First-principles data

rhombohedral Ca3Au2Al7 (R-3m, rhombohedral) | r2SCAN meta-GGA | 5d-projected electron count per Au site in the occupied bands 9.6 | DOS-weighted average of E − E_F over occupied Au 5d states -5.59 eV | 3p-projected electron count per Al site in the occupied bands 2.6 | DOS-weighted average of E − E_F over occupied Al 3p states -3.13 eV
monoclinic RbTl2MoCl8 (P2/m, monoclinic) | r2SCAN+U+rVV10 | 4p-projected electron count per Rb site in the occupied bands 6.0 | DOS-weighted average of E − E_VBM over occupied Rb 4p states -9.69 eV | 6s-projected electron count per Tl site in the occupied bands 1.6 | DOS-weighted average of E − E_VBM over occupied Tl 6s states -4.23 eV | 6p-projected electron count per Tl site in the occupied bands 1.0 | 4d-projected electron count per Mo site in the occupied bands 4.5